{"formula": "o-HfO₂", "sg": "Pca2₁", "case": "magnesium–lanthanum defect pair (Mg_Hf–La_Hf)", "xc": "r²SCAN", "(0/-) defect level above the top of the valence band [eV]": 0.22, "(-/3-) defect level above the top of the valence band [eV]": 0.91}
{"formula": "CdBeTe₂", "sg": "I4̄2d", "case": "aluminum-on-beryllium substitution (Al_Be)", "xc": "r²SCAN+rVV10 with HSE06 band edges", "(+/-) defect level above the top of the valence band [eV]": 2.25, "(+/-) defect level below the bottom of the conduction band [eV]": 0.48}
{"formula": "ordered MgSn₀.₅Ge₀.₅P₂", "sg": "I4̄", "case": "antimony-on-germanium substitution (Sb_Ge)", "xc": "HSE06", "(+/0) defect level above the top of the valence band [eV]": 1.76, "(+/0) defect level below the bottom of the conduction band [eV]": 0.51, "(0/-) defect level above the top of the valence band [eV]": 2.07, "(0/-) defect level below the bottom of the conduction band [eV]": 0.20}
{"formula": "Ge", "case": "sulfur–carbon defect pair (S_Ge–C_Ge)", "xc": "r²SCAN", "(+/0) defect level above the top of the valence band [eV]": 0.10}
{"formula": "Zn₃Se₂S", "sg": "Cc", "case": "hydrogen at an interstitial site (Hᵢ)", "xc": "DD-RSH-CAM", "(+/-) defect level above the top of the valence band [eV]": 2.22, "(+/-) defect level below the bottom of the conduction band [eV]": 1.10}
{"formula": "Li3AlN2", "sg": "Ia-3", "case": "Li on Al's site", "xc": "HSE06", "(0/-) defect level above the top of the valence band [eV]": 1.00, "(0/-) defect level below the bottom of the conduction band [eV]": 3.15, "(-/2-) defect level above the top of the valence band [eV]": 1.51, "(-/2-) defect level below the bottom of the conduction band [eV]": 2.64}
{"formula": "ordered Ba₀.₂₅Sr₀.₇₅O", "sg": "Cmmm", "case": "barium vacancy defect (Vac_Ba)", "xc": "r²SCAN with HSE06 band edges", "remark": "further charges may be stable", "(-/2-) defect level above the top of the valence band [eV]": 1.11, "(-/2-) defect level below the bottom of the conduction band [eV]": 3.05}
{"formula": "Ca₂Pt₃O₈", "sg": "R3̄m", "case": "nitrogen-on-oxygen substitution (N_O), direct coordinates 0 0 0.1, Wyckoff symbol 6c", "xc": "HSE06", "(0/-) defect level above the top of the valence band [eV]": 1.20, "(0/-) defect level below the bottom of the conduction band [eV]": 1.71}
{"formula": "SrSc₂F₈", "sg": "C2/m", "case": "magnesium-on-scandium substitution (Mg_Sc)", "xc": "r²SCAN with HSE06 band edges", "(0/-) defect level above the top of the valence band [eV]": 1.47, "(0/-) defect level below the bottom of the conduction band [eV]": 6.63}
{"formula": "melt-quenched amorphous Si₃₃.₃₃O₆₆.₆₇", "case": "magnesium at an interstitial site (Mgᵢ), arithmetic mean over sites", "xc": "r²SCAN", "remark": "the same calculation in HSE06 failed its lab check; a learned potential made the glass", "(2+/+) defect level above the top of the valence band [eV]": 3.34, "(+/0) defect level above the top of the valence band [eV]": 4.04}
{"formula": "α-CdP₂", "case": "hydrogen at an interstitial site (Hᵢ)", "xc": "r²SCAN with HSE06 band edges", "(+/-) defect level above the top of the valence band [eV]": 1.40, "(+/-) defect level below the bottom of the conduction band [eV]": 0.72}
{"formula": "MgO", "case": "sodium–lithium defect pair (Na_Mg–Li_Mg)", "xc": "HSE06", "(0/-) defect level above the top of the valence band [eV]": 0.60, "(0/-) defect level below the bottom of the conduction band [eV]": 5.94, "(-/2-) defect level above the top of the valence band [eV]": 1.04, "(-/2-) defect level below the bottom of the conduction band [eV]": 5.50}
{"formula": "ordered CdTe₀.₂₅Se₀.₇₅", "sg": "Pmm2", "case": "tellurium-on-cadmium antisite defect (Te_Cd), Wyckoff position 1a (0, 0, 0)", "xc": "DD-RSH-CAM", "(2+/+) defect level above the top of the valence band [eV]": 0.49, "(2+/+) defect level below the bottom of the conduction band [eV]": 1.21, "(+/0) defect level above the top of the valence band [eV]": 0.83, "(+/0) defect level below the bottom of the conduction band [eV]": 0.87}
{"formula": "NaPrTe₂", "sg": "Fd3̄m", "case": "tellurium vacancy defect (Vac_Te)", "xc": "HSE06", "remark": "further charges may be stable; 4f levels left out", "(2+/+) defect level above the top of the valence band [eV]": 1.33, "(2+/+) defect level below the bottom of the conduction band [eV]": 0.30}
{"formula": "Li₅La₅Si₄N₁₂", "sg": "P4̄b2", "case": "magnesium-on-lanthanum substitution (Mg_La), Wyckoff 2d, x = 0, y = 0.5, z = 0.5", "xc": "r²SCAN with HSE06 band edges", "remark": "further charges may be stable", "(0/-) defect level above the top of the valence band [eV]": 0.89, "(0/-) defect level below the bottom of the conduction band [eV]": 2.65}
{"formula": "GeAs₄Te₇", "sg": "P3̄m1", "case": "tellurium vacancy defect (Vac_Te), Wyckoff 2d, x = 1/3, y = 2/3, z = 0.65", "xc": "r²SCAN+rVV10 with HSE06 band edges", "remark": "further charges may be stable", "(2+/0) defect level above the top of the valence band [eV]": 0.18, "(2+/0) defect level below the bottom of the conduction band [eV]": 0.33}
{"formula": "melt-quenched amorphous Ti₃₃.₃₃O₆₆.₆₇", "case": "silver at an interstitial site (Agᵢ), arithmetic mean over sites", "xc": "HSE06", "remark": "this method failed its lab check; a learned potential made the glass", "(2+/+) defect level above the top of the valence band [eV]": 1.19, "(2+/+) defect level below the bottom of the conduction band [eV]": 3.05}
{"formula": "AlN", "case": "carbon-on-nitrogen substitution (C_N)", "xc": "PBE0", "remark": "C_N(+5) may not be converged; C_N(+4) may not be converged", "(5+/4+) defect level above the top of the valence band [eV]": 0.48}
{"formula": "Pb2ZrTiO6", "sg": "R3m", "case": "As on O's site, site 9b at 0.18 0.82 0.8", "xc": "HSE06", "remark": "further charges may be stable", "(3+/-) defect level above the top of the valence band [eV]": 2.20, "(3+/-) defect level below the bottom of the conduction band [eV]": 1.70}
{"formula": "MgSO4·H2O", "sg": "C2/c", "case": "C on O's site, site 8f at 0.03 0.3 0.1", "xc": "r²SCAN with HSE06 band edges", "(-/2-) defect level above the top of the valence band [eV]": 5.45, "(-/2-) defect level below the bottom of the conduction band [eV]": 2.22}
{"formula": "SrAg₂SiS₄", "sg": "I222", "case": "fluorine-on-sulfur substitution (F_S)", "xc": "r²SCAN with HSE06 band edges", "(+/-) defect level above the top of the valence band [eV]": 1.02, "(+/-) defect level below the bottom of the conduction band [eV]": 0.68}
{"formula": "InGaZnO₄", "sg": "P2/m", "case": "vacancy–nitrogen defect pair (Vac_O–N_O), chemically ordered alloy", "xc": "r²SCAN", "remark": "the host may rearrange around N_O–v_O(+4); N_O–v_O(+4) may not be converged", "(4+/2+) defect level above the top of the valence band [eV]": -0.33}
{"formula": "PdGeS3", "sg": "C2/m", "case": "interstitial S", "xc": "r²SCAN+rVV10 with HSE06 band edges", "remark": "further charges may be stable", "(2+/0) defect level above the top of the valence band [eV]": 0.31, "(2+/0) defect level below the bottom of the conduction band [eV]": 1.91, "(0/2-) defect level above the top of the valence band [eV]": 2.10, "(0/2-) defect level below the bottom of the conduction band [eV]": 0.13}
{"formula": "Bi6Ti3TeO18", "sg": "P1", "case": "Sn on Bi's site, site 1a at 0 0 0", "xc": "r²SCAN with HSE06 band edges", "(+/-) defect level above the top of the valence band [eV]": 2.12, "(+/-) defect level below the bottom of the conduction band [eV]": 1.63}
{"formula": "Ca₂Ge₇O₁₆", "sg": "P4̄b2", "case": "calcium vacancy defect (Vac_Ca)", "xc": "r²SCAN with HSE06 band edges", "remark": "further charges may be stable", "(-/2-) defect level above the top of the valence band [eV]": 2.01, "(-/2-) defect level below the bottom of the conduction band [eV]": 3.04}
{"formula": "CuAu-ordered InAlAs2", "sg": "P-4m2", "case": "As on Al's site", "xc": "r²SCAN+rVV10 with HSE06 band edges", "(2+/+) defect level above the top of the valence band [eV]": 0.24, "(2+/+) defect level below the bottom of the conduction band [eV]": 1.28, "(+/0) defect level above the top of the valence band [eV]": 0.68, "(+/0) defect level below the bottom of the conduction band [eV]": 0.85}
{"formula": "zinc-blende GaSb", "sg": "F-43m", "case": "Ga on Sb's site", "xc": "HSE06", "remark": "Ga_Sb(-1) may not be converged", "(-/2-) defect level above the top of the valence band [eV]": 0.23, "(-/2-) defect level below the bottom of the conduction band [eV]": 0.53}
{"formula": "Cd₃Se₂S", "sg": "Cc", "case": "sulfur vacancy defect (Vac_S)", "xc": "r²SCAN+rVV10 with HSE06 band edges", "remark": "further charges may be stable", "(2+/0) defect level above the top of the valence band [eV]": 0.92, "(2+/0) defect level below the bottom of the conduction band [eV]": 0.77}
{"formula": "RbNbO₃", "sg": "P4mm", "case": "oxygen self-interstitial (Oᵢ)", "xc": "HSE06", "remark": "further charges may be stable", "(0/2-) defect level above the top of the valence band [eV]": 2.00, "(0/2-) defect level below the bottom of the conduction band [eV]": 1.06}
{"formula": "Cs₄Mg₃H₁₀", "sg": "Cmce", "case": "copper at an interstitial site (Cuᵢ)", "xc": "HSE06", "remark": "further charges may be stable", "(0/-) defect level above the top of the valence band [eV]": 3.54, "(0/-) defect level below the bottom of the conduction band [eV]": 0.72}
{"formula": "Ca₂MgAs₂", "sg": "Cmc2₁", "case": "arsenic vacancy defect (Vac_As), Wyckoff position 4a (0, 0.18, 0.75)", "xc": "DD-RSH-CAM", "(2+/+) defect level above the top of the valence band [eV]": 0.45, "(2+/+) defect level below the bottom of the conduction band [eV]": 1.64, "(+/0) defect level above the top of the valence band [eV]": 1.89, "(+/0) defect level below the bottom of the conduction band [eV]": 0.20}
{"formula": "SrBiSe₂F", "sg": "P4/nmm", "case": "selenium vacancy defect (Vac_Se), direct coordinates 0.25 0.25 0.81, Wyckoff symbol 2c", "xc": "r²SCAN+rVV10 with HSE06 band edges", "remark": "further charges may be stable; By its imaginary polar vibration the perfect crystal would distort at 0 K, and these numbers are for the undistorted form", "(2+/+) defect level above the top of the valence band [eV]": 1.00, "(2+/+) defect level below the bottom of the conduction band [eV]": 0.00, "(+/0) defect level above the top of the valence band [eV]": 1.00, "(+/0) defect level below the bottom of the conduction band [eV]": 0.00}